compound  space group  case  functional  result
C2InMgTi4  P-6m2  -  SCAN  density of states within about 0.2 eV of the Fermi level 0.525 states/eV per atom
HfIr3Y2  P4/mmm  -  DFT-PBEsol  density of states within about 0.2 eV of the Fermi level 0.440 states/eV per atom
AlZr2  I4/mcm  -  LAK  density of states within about 0.2 eV of the Fermi level 0.975 states/eV per atom
Mo2Ti  Cmmm  fixed TiNb2 cell  BEEF-vdW  density of states within about 0.2 eV of the Fermi level 1.351 states/eV per atom
HfRh5  Cmmm  P = 2 GPa  DFT-r2SCAN  density of states within about 0.2 eV of the Fermi level 1.050 states/eV per atom
CuFe3O  Pm-3m  -  DFT-PBEsol  density of states within about 0.2 eV of the Fermi level 0.817 states/eV per atom; spin polarisation near the Fermi level -74.51 %; shear modulus (Hill average) 83.31 GPa; Young's modulus (Hill average) 219.6 GPa; elastic constant C11 368.0 GPa; elastic constant C12 117.4 GPa
CuInNi  Imma  -  DFT-HSE06  density of states within about 0.2 eV of the Fermi level 0.290 states/eV per atom
Ag3BiInNi  P3m1  -  DFT (LDA)  density of states within about 0.2 eV of the Fermi level 0.421 states/eV per atom
HfIn5Ir  P4/mmm  -  optB88-vdW  density of states within about 0.2 eV of the Fermi level 0.447 states/eV per atom
HfCu4ZnAl2  P4/mmm  -  DFT-r2SCAN  density of states within about 0.2 eV of the Fermi level 0.300 states/eV per atom
LaY3  P-6m2  -  rev-vdW-DF2  density of states within about 0.2 eV of the Fermi level 1.874 states/eV per atom; mean Fermi velocity 2.260 10⁵ m/s
W  Fd-3m  +1.5% biaxial strain in the (001) plane  vdW-DF3-opt2  density of states within about 0.2 eV of the Fermi level 1.308 states/eV per atom; energy relative to the unstrained cell 2.582 meV/atom; mean in-plane stress, positive in tension 2.203 GPa
Nb8Ta3(001)  C2/m  6.2-Å-thick slab  SOGGA  density of states within about 0.2 eV of the Fermi level 1.111 states/eV per atom
ordered Hf0.5Ti0.5Al  P4/mmm  -  r²SCAN-L  density of states within about 0.2 eV of the Fermi level 0.769 states/eV per atom; mean Fermi velocity 4.271 10⁵ m/s
NbWCN  P3m1  -  DFT-PBEsol  density of states within about 0.2 eV of the Fermi level 0.454 states/eV per atom
MnTaTe2  P21/c  sheet, number of layers: 2  r²SCAN+D3(BJ)  density of states within about 0.2 eV of the Fermi level 0.574 states/eV per atom
As2Cu3La  P-3m1  fixed LaCu3P2 cell  vdW-DF  density of states within about 0.2 eV of the Fermi level 0.087 states/eV per atom
AgAuPt6  P4/mmm  +3% (001) biaxial strain  TPSS  density of states within about 0.2 eV of the Fermi level 0.933 states/eV per atom
CrRh4  I4/m  -  rSCAN  density of states within about 0.2 eV of the Fermi level 0.965 states/eV per atom; spin polarisation near the Fermi level 24.20 %; largest spin moment on one atom 2.910 μB
Ni2SbSn  P-6m2  -  vdW-DF2  density of states within about 0.2 eV of the Fermi level 0.685 states/eV per atom; mean Fermi velocity 5.141 10⁵ m/s
Cd4Se2SnTe3  Cm  fixed SnGe4Se2Te3 cell  BLYP  density of states within about 0.2 eV of the Fermi level 0.143 states/eV per atom
Mo2TaZr  Fm-3m  -  DFT (LDA)  density of states within about 0.2 eV of the Fermi level 1.065 states/eV per atom; mean Fermi velocity 5.569 10⁵ m/s
CdGa2Nb  P4/mmm  -  optB88-vdW  density of states within about 0.2 eV of the Fermi level 0.679 states/eV per atom; mean Fermi velocity 4.112 10⁵ m/s
NiAs-type BiRh  -  -  vdW-DF  density of states within about 0.2 eV of the Fermi level 0.749 states/eV per atom; mean Fermi velocity 5.574 10⁵ m/s